First-principles data

We ran DFT-r2SCAN on a (100)-oriented surface of monoclinic Ba3Ga4Si2 (C2/m, monoclinic) (terminated by Ba over Ga and Si and, on the other side, terminated by Ga over Si) and found that its mean surface energy is 0.89 J/m² and its mean tensile surface stress averaged over directions is 0.1 N/m.
We ran DFT-r2SCAN on the (112) surface of LaRhP (I41md) (ending in Rh over La and, on the other side, ending in P over La) and found that its mean surface energy is 1.10 J/m² and its mean tensile surface stress averaged over directions is 1.0 N/m.
When a (01-1)-oriented surface of triclinic Ta3S5 (P1, triclinic) (terminated by half a layer of Ta over 5 S) is calculated with DFT-r2SCAN, the mean surface energy is 0.72 J/m² and the mean tensile surface stress averaged over directions is -0.6 N/m.
We ran DFT-r2SCAN on a (110)-oriented surface of monoclinic Ca2Pd2In (C2/c, monoclinic) (terminated by Pd over Ca and, on the other side, terminated by 2 Ca over Pd) and found that its mean surface energy is 0.98 J/m² and its mean tensile surface stress averaged over directions is 0.6 N/m.
When a (001)-oriented surface of orthorhombic Fe7Co (Immm, orthorhombic) (terminated by FeCo over 2 Fe and, on the other side, terminated by 2 Fe over 2 Fe and 2 Fe) is calculated with DFT-r2SCAN, the mean surface energy is 2.62 J/m² and the mean tensile surface stress averaged over directions is 2.0 N/m.
We ran DFT-r2SCAN on a (10-11)-oriented surface of μ-Ta6Fe7 (terminated by half a layer of Ta over 2 Fe and, on the other side, terminated by half a layer of Ta over Ta and Fe) and found that its mean surface energy is 3.01 J/m² and its mean tensile surface stress averaged over directions is 2.1 N/m.
When the (001) surface of YAg2CuF8 (P-1) (ending in 0.5 Ag (out of AgF) over F, F, Y, F, F, AgF and F and, on the other side, ending in Ag0.5F (out of AgF) over F) is calculated with DFT-r2SCAN, the mean surface energy is 0.55 J/m² and the mean tensile surface stress averaged over directions is 0.5 N/m.
When a (101)-oriented surface of triclinic Cu3Mn2F12·12H2O (P-1, triclinic) (terminated by 4 H over 2 F and, on the other side, terminated by FH2O over O) is calculated with r2SCAN+U, the mean surface energy is 0.39 J/m², the empty surface states below conduction bottom is 0.80 eV and the mean tensile surface stress averaged over directions is 0.6 N/m.
We ran DFT-r2SCAN on a (20-1)-oriented surface of monoclinic Tc2P3 (C2/m, monoclinic) (terminated by P over Tc and, on the other side, terminated by TcP over TcP) and found that its mean surface energy is 1.96 J/m² and its mean tensile surface stress averaged over directions is 1.2 N/m.
We ran r2SCAN+U on a (101)-oriented surface of tetragonal Cs2V5O13 (I4mm, tetragonal) (terminated by half a layer of O over O and, on the other side, terminated by half a layer of O over 2 O and V) and found that its mean surface energy is 0.46 J/m², its filled surface states above valence top is 0.52 eV, its empty surface states below conduction bottom is 0.12 eV and its mean tensile surface stress averaged over directions is 0.2 N/m.
When the (101) surface of Dy2CoGa8 (P4/mmm) (ending in Ga over Ga and Dy and, on the other side, ending in Ga over Dy) is calculated with DFT-r2SCAN, the mean surface energy is 1.30 J/m² and the mean tensile surface stress averaged over directions is 1.4 N/m.
When a (111)-oriented surface of monoclinic YCu2O4 (C2/c, monoclinic) (terminated by O over YO and, on the other side, terminated by O over Cu) is calculated with DFT-r2SCAN, the mean surface energy is 1.38 J/m², the filled surface states above valence top is 0.17 eV and the mean tensile surface stress averaged over directions is 1.0 N/m.
When a (001)-oriented surface of tetragonal La2IrIn8 (P4/mmm, tetragonal) (terminated by 2 In over LaIn and, on the other side, terminated by LaIn over 2 In) is calculated with DFT-r2SCAN, the mean surface energy is 0.78 J/m² and the mean tensile surface stress averaged over directions is 1.3 N/m.
When a (0001)-oriented surface of trigonal Cr2Te3 (P-31c, trigonal) (terminated by Cr over 3 Te and, on the other side, terminated by 3 Te over Cr) is calculated with DFT-r2SCAN, the mean surface energy is 0.46 J/m² and the mean tensile surface stress averaged over directions is 0.4 N/m.
When a (013)-oriented surface of orthorhombic Yb8Si11 (Imm2, orthorhombic) (terminated by Yb over Yb and Si and, on the other side, terminated by Si over Yb and Si) is calculated with DFT-r2SCAN, the mean surface energy is 1.24 J/m² and the mean tensile surface stress averaged over directions is 0.4 N/m.
We ran DFT-r2SCAN on a (10-10)-oriented surface of hexagonal Ca5V3O12(O2) (P6_3/m, hexagonal) (terminated by Ca over O and, on the other side, terminated by CaO2 over Ca2O3) and found that its mean surface energy is 0.79 J/m² and its mean tensile surface stress averaged over directions is 0.0 N/m.
When a (0001)-oriented surface of hexagonal La3NiWO6S3 (P6_3/m, hexagonal) (terminated by Ni over 3 O and, on the other side, terminated by 3 O over La3WS3) is calculated with DFT-r2SCAN, the mean surface energy is 1.08 J/m² and the mean tensile surface stress averaged over directions is -0.1 N/m.
We ran DFT-r2SCAN on the (001) surface of ZrTiSi2Se2 (P4mm) (ending in Se over Ti and, on the other side, ending in Se over Zr) and found that its mean surface energy is 0.11 J/m² and its mean tensile surface stress averaged over directions is 1.2 N/m.
When a (101)-oriented surface of kesterite-type Cu2ZnSnSe4 (terminated by half a layer of Cu over Se and Zn and, on the other side, terminated by half a layer of Cu over Se and Cu) is calculated with DFT-r2SCAN, the mean surface energy is 0.46 J/m² and the mean tensile surface stress averaged over directions is -0.2 N/m.
When a (110)-oriented surface of tetragonal YNiB4 (I4/mmm, tetragonal) (terminated by half a layer of B over B and Y and, on the other side, terminated by half a layer of B over Ni) is calculated with DFT-r2SCAN, the mean surface energy is 2.49 J/m² and the mean tensile surface stress averaged over directions is 2.1 N/m.
When a (110)-oriented surface of orthorhombic Co5Ge3 (Cmmm, orthorhombic) (terminated by CoGe over Co and, on the other side, terminated by Co over Ge) is calculated with DFT-r2SCAN, the mean surface energy is 1.46 J/m² and the mean tensile surface stress averaged over directions is 2.1 N/m.
When the (10-11) surface of covellite CuS (P63/mmc) (ending in Cu (out of CuS) over Cu, 2 S (out of CuS2) and CuS2 and, on the other side, ending in Cu (out of CuS2) over S (out of CuS) and CuS) is calculated with DFT-r2SCAN, the mean surface energy is 0.57 J/m² and the mean tensile surface stress averaged over directions is -0.2 N/m.
When a (001)-oriented surface of tetragonal Y2Zr8O19 (P-4m2, tetragonal) (terminated by O over Zr, O and O and, on the other side, terminated by O over Zr, O, O and Y) is calculated with DFT-r2SCAN, the mean surface energy is 1.51 J/m², the filled surface states above valence top is 0.25 eV and the mean tensile surface stress averaged over directions is 1.8 N/m.
We ran DFT-r2SCAN on a (001)-oriented surface of orthorhombic ScMn2 (Cmcm, orthorhombic) (terminated by Mn over Sc and, on the other side, terminated by Sc over 3 Mn) and found that its mean surface energy is 1.89 J/m² and its mean tensile surface stress averaged over directions is 0.3 N/m.
When a (101)-oriented surface of tetragonal Sr10Bi4O3 (I4/mmm, tetragonal) (terminated by SrO over Sr, SrO and Sr and, on the other side, terminated by Sr over Bi) is calculated with r2SCAN+rVV10, the mean surface energy is 0.47 J/m² and the mean tensile surface stress averaged over directions is 1.2 N/m.
We ran DFT-r2SCAN on a (0001)-oriented surface of rhombohedral Zr2Co3Sn2 (R3m, rhombohedral) (terminated by Sn over Co and, on the other side, terminated by Zr over Co and Sn) and found that its mean surface energy is 1.60 J/m² and its mean tensile surface stress averaged over directions is 1.2 N/m.
We ran DFT-r2SCAN on the (001) surface of V2FePt3 (Cmmm) (ending in V2Fe over 3 Pt and, on the other side, ending in 3 Pt over V2Fe) and found that its mean surface energy is 2.39 J/m² and its mean tensile surface stress averaged over directions is 1.3 N/m.
We ran DFT-r2SCAN on a (10-11)-oriented surface of rhombohedral Zn2GeO4 (R-3, rhombohedral) (terminated by O (out of ZnO) over Zn, Zn, O, Ge, 2 O and O and, on the other side, terminated by O over Zn, Ge, O, Zn (out of ZnO) and 2 O) and found that its mean surface energy is 1.22 J/m², its filled surface states above valence top is 0.77 eV and its mean tensile surface stress averaged over directions is 0.2 N/m.
When the (110) surface of Nb6SbTe (Pm-3) (ending in SbTe over 2 Nb and, on the other side, ending in 2 Nb over 2 Nb and 2 Nb) is calculated with DFT-r2SCAN, the mean surface energy is 1.89 J/m² and the mean tensile surface stress averaged over directions is 2.6 N/m.
When a (20-1)-oriented surface of monoclinic La3Co2Al3 (C2/m, monoclinic) (terminated by La over Al and, on the other side, terminated by La over La and Al) is calculated with DFT-r2SCAN, the mean surface energy is 1.02 J/m² and the mean tensile surface stress averaged over directions is 1.0 N/m.
We ran DFT-r2SCAN on a (10-11)-oriented surface of rhombohedral Hf5Al2C3 (R-3m, rhombohedral) (terminated by Hf over C, Al, Hf and Hf and, on the other side, terminated by Al over Hf, Hf, C, C and Hf) and found that its mean surface energy is 2.26 J/m² and its mean tensile surface stress averaged over directions is 1.7 N/m.
We ran DFT-r2SCAN on a (211)-oriented surface of cubic PdP3 (Im-3, cubic) (terminated by P over P and 2 Pd and, on the other side, terminated by P over P, P and Pd2P2) and found that its mean surface energy is 0.89 J/m² and its mean tensile surface stress averaged over directions is 0.8 N/m.